Computed values

DFT-PBEsol run on MnNiF6 (R-3) (remark: without LO-TO splitting) finished: top zone-centre optical mode = 565 1/cm
DFT-r2SCAN run on Pb2SbBr (R-3m) (remark: without LO-TO splitting) finished: top zone-centre optical mode = 116 1/cm